- BP(100) (F$\bar{4}$3m)/BaHBr(001) (P4/nmm): r2SCAN+rVV10 work of separation (WoS) 0.267 J/m^2, shortest interatomic distance across the interface 3.49 Å, interfacial dipole -0.404 eV
- Sc3Os3Ge2Si in P-62m: MACE-MPA-0 (machine-learned potential) G$_{VRH}$ 87.62 GPa, VRH-averaged elastic modulus E 225.0 GPa, elastic stiffness c11 321.9 GPa, elastic stiffness c12 123.4 GPa, elastic stiffness c13 133.9 GPa, elastic stiffness c33 189.0 GPa
- CoAuSe2 in P21/m: r²SCAN plasma energy ħω_p 0.36 eV, √⟨v_F²⟩ 1.70 ×10⁵ m/s, interconnect figure of merit ρλ 699 ×10⁻¹⁶ Ω m², ħω_p,min 0.32 eV, largest principal plasma frequency 0.41 eV, product of bulk resistivity and mean free path (ρ$_{0λ}$) along the optimal axis 572 ×10⁻¹⁶ Ω m²
- K2LiCoH6 in P-3m1: r²SCAN averaged K self-IFC 34 N/m, averaged Li self-IFC 74 N/m, averaged Co self-IFC 463 N/m, averaged H self-IFC 81 N/m
- Ni8RuS8 in Fm-3m: r²SCAN elastic tensor component C$_{11}$ 240 GPa, elastic tensor component C$_{12}$ 86.7 GPa, elastic tensor component C$_{44}$ 56.9 GPa
- Sc$_5$Sn$_3$ in P6$_3$/mcm: optB86b-vdW total magnetic moment per atom 0.00 μB/atom
- film of TiO$_2$(112) (I4$_1$/amd) on ZrO$_2$(100) (P4$_2$/nmc), coincidence cell 2: r2SCAN+rVV10 with HSE06 band edges valence band lineup (TiO$_2$ measured from ZrO$_2$) -0.0983 eV, conduction band lineup (TiO$_2$ measured from ZrO$_2$) -2.20 eV
- AcAs$_2$Cs$_3$O$_6$ in P$\bar{3}$m1: r²SCAN m* of holes parallel to the (001) plane 1.9 m₀, effective mass of holes in the c direction 1.3 m₀
- Bi$_2$CaO$_6$ in P4$_2$/mnm: HSE06 + SOC undoped Seebeck coefficient at 600 K -698 μV/K, undoped Seebeck coefficient at 900 K -492 μV/K
- Li$_4$Nb$_3$O$_{12}$Ta in R3, W dopant on a Ta site (W$_\text{Ta}$): r2SCAN with HSE06 band edges (remark: further charges may be stable) E(0/1+) - E$_{VBM}$ 4.20 eV, donor ionization energy (0/1+) 0.83 eV
- Ce$_2$O$_6$Pa in P$\bar{3}$m1: r²SCAN (ρλ)_max (worst transport axis) 718 ×10⁻¹⁶ Ω m², spin polarization of the current 100 %
- Ti$_5$Se$_4$(110) (I4/m)/BaCu$_2$Se$_2$(100) (Pnma) interface: r2SCAN+rVV10 with HSE06 band edges (remark: this method failed a lab check: a barrier's change between two metals on one substrate) n-type SBH 0.80 eV, p-type SBH 0.89 eV
- film of PbSe(100) (Fm$\bar{3}$m) on MoTe$_2$(0001) (P6$_3$/mmc): r2SCAN+rVV10 with HSE06 band edges valence band lineup (PbSe measured from MoTe$_2$) 0.61 eV
- Ce2CuBr8 in P1: HSE06 calculated direct gap E$_g$^dir 2.07 eV
- Cl$_6$Na$_2$TiTl in P1: r2SCAN+U+rVV10 shifted to the HSE06 gap n (λ = 589 nm, E at 65° to a) 1.84, refractive index n for 589 nm light polarised at 19° to the c axis 1.85, refractive index at 589 nm in a direction 22° from the b axis 1.86
- CeHSe in I41md: PBEsol Hubbard-I f-to-conduction-band excitation energy 2.8 eV